First-principles data

vdW-DF2 run on cubic RhSn2 (No. 225) finished: unit cell volume = 294.8 Å³, number of atoms in the cell = 12, volume per atom = 24.57 Å³
MACE-MPA-0 (machine-learned potential) run on trigonal LaIrRhO6 (No. 149) (remark: not the ground state) finished: cell volume V = 124.6 Å³, number of atoms in the cell = 9
MACE-MPA-0 (machine-learned potential) run on tetragonal lithium hexafluoromanganate(IV) (No. 136) finished: unit cell volume (Z = 2) = 196.9 Å³
N12 run on hexagonal Nb2TiAlC2 (No. 186) finished: cell volume V = 154.7 Å³, number of atoms in the cell = 12, volume per atom = 12.89 Å³